DFT results

* Ba₂GeAs₂ (P2₁/c, monoclinic): r²SCAN+rVV10 unit cell volume (Z = 4) 624.0 Å³
* HfGeSi₄N₈ (I-4, tetragonal): MACE-MPA-0 (machine-learned potential) volume of the unit cell 307.6 Å³, number of atoms in the cell 28, volume per atom 10.99 Å³
* Hg3BeTe4 (P-43m): r²SCAN+rVV10 volume of the conventional unit cell 249.4 Å³, number of atoms in the cell 8, volume per atom 31.18 Å³
* Mg₃ZnO₄ (R-3m, rhombohedral): PBE+D3(BJ) cell volume (hexagonal axes) 226.7 Å³, number of formula units Z 3, volume per atom 9.446 Å³
* Cd₃MnTe₄ (Pmm2, orthorhombic): r²SCAN+rVV10 volume of the conventional unit cell 269.0 Å³, number of atoms in the cell 8
* RaCa₂O₃ (P-3m1, trigonal): r²SCAN volume of the unit cell 99.90 Å³, number of formula units Z 1
* ScNaS₂ (R-3m, rhombohedral): optB86b-vdW conventional cell volume (hexagonal axes, Z = 3) 295.0 Å³
* Cu2CdGeTe4 (Ama2): r²SCAN unit cell volume 927.7 Å³, number of formula units Z 4
* Li₃PSe₄ (I-42m, tetragonal): PET-OMat-S+D3(BJ) (machine-learned potential) unit cell volume (16 atoms) 349.7 Å³
* SrMg₂O₃ (Pmm2, orthorhombic): r²SCAN unit cell volume (Z = 12) 913.7 Å³
* LiTiPt₂ (Fm-3m, cubic): r²SCAN conventional cell volume 228.9 Å³, number of atoms in the cell 16, volume per atom 14.31 Å³
* RuCo₂CuRh₂Al₆ (Pmm2, orthorhombic): HSE unit cell volume (12 atoms) 149.9 Å³
* Ba₂IF₃ (P4/nmm, tetragonal): r²SCAN unit cell volume 300.6 Å³, number of formula units Z 2
* ErGd₂Ni₃Ga₈ (Immm, orthorhombic): PBE+U cell volume (Z = 2) 489.4 Å³
* Si₅Ge₃ (P-43m, cubic): GGA-PBEsol volume of the conventional unit cell (8 atoms) 168.8 Å³, volume per atom 21.10 Å³
* Cu3AlSn (P-6m2): GGA-PBEsol volume of the conventional unit cell (Z = 1) 74.65 Å³, volume per atom 14.93 Å³